TlLa(CO3)2 (C2/c, No. 15) | DFT (r2SCAN) | mean Bader basin volume V_Bader of Tl 29.3 Å^3 | mean Bader basin volume V_Bader of La 18.5 Å^3 | mean Bader basin volume V_Bader of C 3.2 Å^3 | mean Bader basin volume V_Bader of O 15.9 Å^3
C8H9BO5 (P-1, No. 2) | r2SCAN+rVV10 | mean Bader basin volume V_Bader of C 9.5 Å^3 | mean Bader basin volume V_Bader of H 5.0 Å^3 | mean Bader basin volume V_Bader of B 2.1 Å^3 | mean Bader basin volume V_Bader of O 15.9 Å^3
FePSe (P21/c, No. 14) | DFT (r2SCAN) | mean Bader basin volume V_Bader of Fe 9.9 Å^3 | mean Bader basin volume V_Bader of P 15.1 Å^3 | mean Bader basin volume V_Bader of Se 18.6 Å^3
CaNiP2 (I-4m2, No. 119) | DFT (r2SCAN) | mean Bader basin volume V_Bader of Ca 12.2 Å^3 | mean Bader basin volume V_Bader of Ni 13.3 Å^3 | mean Bader basin volume V_Bader of P 21.2 Å^3